DFT results

With r2SCAN+rVV10, we obtain for C12H12CaN2O8 (P2_1/c) a layer electron affinity of 2.96 eV, a layer thickness between outermost nuclei of 6.93 Å, a layer strain when freed of 0.0 %, a layer spacing in the crystal of 7.74 Å and a shortest contact between layers of 1.74 Å.